{"formula": "barium vanadium phosphide (Ba2VP4)", "sg": "I-42d, #122", "xc": "r2SCAN", "volume of the unit cell [Å³]": 761.6, "number of atoms in the cell": 28}
{"formula": "lithium copper oxide (LiCuO2)", "sg": "C2/m, #12", "xc": "PBEsol", "volume of the unit cell [Å³]": 74.43, "number of formula units Z": 2, "volume per atom [Å³]": 9.304}
{"formula": "A-type gadolinia", "xc": "PBEsol", "volume of the unit cell (5 atoms) [Å³]": 69.37}
{"formula": "barium platinum arsenide (BaPt2As)", "sg": "Fddd, #70", "xc": "r2SCAN+D3(BJ)", "volume of the unit cell [Å³]": 875.5, "number of formula units Z": 8, "volume per atom [Å³]": 27.36}
{"formula": "FeSbS", "sg": "P21/c", "xc": "r2SCAN", "volume of the unit cell (12 atoms) [Å³]": 197.4}
{"formula": "scandium selenide (Sc3Se)", "sg": "Cmcm, #63", "xc": "r2SCAN", "volume of the unit cell [Å³]": 340.7, "number of atoms in the cell": 16}
{"formula": "Mg2AsP3", "sg": "C2", "xc": "r2SCAN", "volume of the unit cell (12 atoms) [Å³]": 266.3}
{"formula": "rock-salt TaC", "sg": "Fm-3m", "xc": "PET-OMat-S (machine-learned potential)", "volume of the unit cell (Z = 4) [Å³]": 89.77, "volume per atom [Å³]": 11.22}
{"formula": "Ge5Si", "sg": "P3m1", "xc": "PBEsol", "volume of the unit cell (6 atoms) [Å³]": 133.6}
{"formula": "FrAu3 intermetallic", "sg": "C2/m, #12", "xc": "r2SCAN", "volume of the unit cell [Å³]": 255.7, "number of atoms in the cell": 8}
{"formula": "ZrSiO4 (zirconium orthosilicate)", "sg": "F-43m, #216", "xc": "PBEsol", "volume of the unit cell [Å³]": 561.9, "number of atoms in the cell": 24}
{"formula": "iridium nickel germanide (Ir7NiGe4)", "sg": "C2/m, #12", "xc": "HSE06", "volume of the unit cell [Å³]": 334.1, "number of atoms in the cell": 24}
{"formula": "Sc2AgGa3 intermetallic", "sg": "Pmm2, #25", "xc": "HSE06", "volume of the unit cell (6 atoms) [Å³]": 109.1}
{"formula": "TeSeO3", "sg": "Pnma, #62", "xc": "r2SCAN", "volume of the unit cell [Å³]": 300.4, "number of atoms in the cell": 20, "volume per atom [Å³]": 15.02}
{"formula": "In3ScO6", "sg": "R-3", "xc": "r2SCAN+D3(BJ)", "volume of the unit cell (hexagonal axes, 60 atoms) [Å³]": 763.9}
{"formula": "Ga3NAsSb", "sg": "P3m1, #156", "xc": "PBEsol", "volume of the unit cell (12 atoms) [Å³]": 245.5, "volume per atom [Å³]": 20.46}
{"formula": "Cs2PbSnBrCl5", "sg": "P4/mmm, #123", "xc": "PBEsol", "volume of the unit cell [Å³]": 352.3, "number of atoms in the cell": 10}
{"formula": "Hf2Ti2BiSb", "sg": "I4mm", "xc": "PBEsol", "volume of the unit cell (12 atoms) [Å³]": 242.5}
{"formula": "BaSrZr2O6", "sg": "R3", "xc": "MACE-MPA-0 (machine-learned potential)", "volume of the unit cell (hexagonal axes, 30 atoms) [Å³]": 486.6}
{"formula": "ScAgAl intermetallic", "sg": "P-62c, #190", "xc": "HSE06", "volume of the unit cell [Å³]": 337.8, "number of formula units Z": 6, "volume per atom [Å³]": 18.77}
{"formula": "palladium platinum telluride (PdPtTe2)", "sg": "P-3m1, #164", "xc": "r2SCAN", "volume of the unit cell [Å³]": 87.44, "number of formula units Z": 1}
{"formula": "strontium cobalt arsenide (SrCoAs)", "sg": "P213, #198", "xc": "r2SCAN", "volume of the unit cell [Å³]": 278.6, "number of atoms in the cell": 12}
{"formula": "Y6As5S", "sg": "P3112", "xc": "r2SCAN+rVV10", "volume of the unit cell (Z = 3) [Å³]": 859.3}
{"formula": "tantalum niobium nitride (TaNbN2)", "sg": "Cmc21, #36", "xc": "PET-OMAD-S (machine-learned potential)", "volume of the unit cell (16 atoms) [Å³]": 170.4}